| Formula | Space group | System | Theory | Largest moment of an atom by r2SCAN+U+V [μB] |
|---|---|---|---|---|
| tetragonal MnLi$_{2}$OSe | I4/mmm | element: Mn | r2SCAN+U+V (U and V by linear response) | 4.06 |
| orthorhombic CoAg$_{2}$Se$_{2}$ | Ibam | element: Co | r2SCAN+U+V (U and V by linear response) | 2.54 |
| orthorhombic FeNiKF$_{6}$ | Pmmm | element: Fe | r2SCAN+U+V (U and V by linear response) | 4.07 |
| orthorhombic SnMn$_{2}$SeS$_{3}$ | Amm2 | element: Mn | r2SCAN+U+V (U and V by linear response) | 4.51 |